- amorphous zinc indium aluminum oxide (Zn0.51In0.31Al0.18O1.245): r²SCAN (remark: a learned potential made the glass) ε(0) 13.026
- amorphous Sb16Sn9Se75: r2SCAN+rVV10 (remark: a learned potential made the glass) static permittivity εs 19.4
- amorphous hafnium magnesium aluminum oxide (Hf0.63Mg0.22Al0.15O1.705): r²SCAN (remark: a learned potential made the glass) ε(0) 17.4
- amorphous Se-Ge-Te (37 at.% Ge and 8 at.% Te, balance Se): r²SCAN (remark: a learned potential made the glass) ε(0) 12.554